Task: estimate the DFT-r2SCAN result for VPd₂Au [#123].
Answer: unit cell volume (4 atoms) 60.25 Å³

Q: What does r2SCAN+U give for SrMn2O4 [Ama2]?
A: The unit cell volume (Z = 4) is 331.2 Å³ and the volume per atom is 11.83 Å³.

Q: What does DFT-PBEsol give for PbC₂Si₅ [#8]?
A: The cell volume V (Z = 2) is 253.5 Å³.

Q: What does r2SCAN+rVV10 give for Sr6BeTh6F30 [R-3]?
A: The conventional cell volume (hexagonal axes) is 1898 Å³, the number of formula units Z is 3 and the volume per atom is 14.71 Å³.